Computed values

Within DFT-r2SCAN, Ba2Ir2Ga5 (space group P4/mmm, no. 123) is found to have a closest Ir–Ga contact distance of 2.33 Å and a closest Ba–Ga contact distance of 3.36 Å.